Q: What does r²SCAN give for MgSe (Pmmn) (remark: without LO-TO splitting)?
A: The top zone-centre optical mode is 341 cm⁻¹.

Task: estimate the r²SCAN, from the optical spectrum result for Ni9SiSb2 (P-3m1).
Answer: plasma frequency ω_p of the free electrons 3.29 eV